{"formula": "MgZr₅Ru₆", "sg": "P3̄m1", "case": "(101̄2)-oriented surface", "xc": "DFT-r2SCAN", "WF [eV]": 3.83}